Simulation summary

crystal, symmetry, system, method, result
K₃Cu₃Ta₂S₈, No. 15, -, r²SCAN+rVV10, ∂Eg/∂p -59.0 meV/GPa; computed volumetric deformation potential of the energy gap 1.04 eV; computed derivative of the smallest direct gap with respect to ln V 0.10 eV; bulk modulus 17.6 GPa
KGaH₄, No. 62, -, DFT-r2SCAN, phonon cutoff frequency 1904 cm⁻¹; highest longitudinal-optic mode frequency at the Brillouin zone centre 1904 cm⁻¹; ⟨ωph⟩ 708 cm⁻¹; Debye temp. (from avg. phonon frequency) 1358 K; width of the widest forbidden frequency range between phonon bands 916 cm⁻¹; zero-point energy correction 131.6 meV/atom
Sc6IrIn5, Immm, -, DFT-r2SCAN, 3d orbital population per Sc atom (occupied states) 1.9; occupied Sc 3d band center relative to the Fermi level -1.82 eV; 5d orbital population per Ir atom (occupied states) 8.0; occupied Ir 5d band center relative to the Fermi level -2.92 eV; 5s orbital population per In atom (occupied states) 1.1; occupied In 5s band center relative to the Fermi level -6.05 eV
InGaAl₃Sb₅, No. 1, "arsenic incorporated on the antimony sublattice (next to 2 Al and 2 In), substituted fraction x = 1/15", DFT-HSE06, computed largest eigenvalue gap in the neighborhood of the Fermi level 1.343 eV; computed ε(lowest unoccupied) − ε(highest occupied) 1.343 eV
YAu₆Ga, No. 12, -, DFT-r2SCAN, volume 18.5 Å³ per atom
Cs2NiF6, Fm-3m, -, r²SCAN+U, root-mean-square displacement of Cs along one axis at 0 K 0.048 Å; root-mean-square displacement of Ni along one axis at 0 K 0.045 Å; root-mean-square displacement of F along one axis at 0 K 0.070 Å
Mo3GaC2, P63/mmc, -, DFT-r2SCAN, theoretical density 8.539 g/cm3; mean distance to the closest neighbouring atom 2.223 Å; lattice parameter along the a axis 3.068 Å; lattice parameter c 18.20 Å; average distance from the Mo site to its first coordination shell 2.142 Å
Y10Ga3Si3, P-62m, -, DFT-r2SCAN, principal component of the electric field gradient at the gallium site 7.98 ×10²¹ V/m²; Ga quadrupolar asymmetry parameter ηQ 0.01; abs(CQ) for Ga 33.0 MHz; position of the highest-frequency peak in the gallium NQR spectrum 16.5 MHz; principal component of the electric field gradient at the silicon site 3.37 ×10²¹ V/m²; Si quadrupolar asymmetry parameter ηQ 0.23
Zr₂InN, No. 194, "ε_[0001] = +1.5%, uniaxial", DFT-PBEsol, computed bandgap energy 0.00 eV
LaRuPt, Fd-3m, random alloy, DFT-r2SCAN, mixing energy -54.2 meV/atom; enthalpic interaction parameter -0.325 eV per shared site; theoretical density 12.44 g/cm3; relative excess volume V^E/V_Vegard -0.4 %
Y₂AuAs, No. 63, -, DFT-r2SCAN, modulus of rigidity 29.9 GPa; Young's modulus of elasticity 80.2 GPa; ν 0.34; theoretical density 7.60 g/cm3; bulk modulus 82.8 GPa; A^U 4.0
trirutile FeTa₂O₆, -, evaluated at temperature T = 600 K, r²SCAN+U, phonon frequency below which 50% of the heat is carried 72 cm⁻¹; phonon frequency below which 90% of the heat is carried 288 cm⁻¹
SrPb2PuO6, C2/m, -, DFT-r2SCAN, "effective hole mass parallel to b 2.1 m_e; a-axis hole mass mh,a 5.7 m_e"
WPt₆Au, No. 123, -, DFT-r2SCAN, reflectance at 450 nm 68 %; reflectance at 550 nm 70 %; reflectance at 633 nm 70 %; reflectance at 650 nm 71 %
Mg₂Cd₂O₃(OH)₂, No. 164, -, r²SCAN + spin-orbit coupling, spin splitting of the valence band 0.00 meV; spin-splitting parameter α of the valence band 0.00 eV Å; CB spin splitting 0.00 meV; spin-splitting parameter α of the conduction band 0.00 eV Å
CuCd₂BS₄, No. 82, -, DFT-r2SCAN, enthalpy of formation -0.59 eV per atom